When electrons in CdCl2 (R-3m) is calculated with r2SCAN + spin-orbit coupling, the Seebeck coefficient S at T = 900 K and doping concentration 1e+18 cm⁻³ is -515 μV K⁻¹, the Seebeck coefficient S at T = 900 K and doping concentration 1e+19 cm⁻³ is -319 μV K⁻¹ and the Seebeck coefficient S at T = 900 K and doping concentration 1e+20 cm⁻³ is -141 μV K⁻¹.